calcium nickel oxide (Ca4NiO6) in R-3c, no. 167, Cl replacing O (Cl_O) | r2SCAN with HSE06 band edges (remark: further charges may be stable) | charge-state transition level (1+/0) referenced to the VBM 1.67 eV | charge-state transition level (1+/0) under the CBM 1.37 eV